First-principles data

When trigonal MgLaNi<sub>2</sub>In<sub>2</sub> (space group P-3m1, No. 164) is calculated with PBEsol, the cell volume V is 120.1 Å³ and the number of atoms in the cell is 6.